At the r2SCAN+U level, B$_2$O$_5$V (space group No. 5) shows a volume per atom of 9.9 Å3/atom.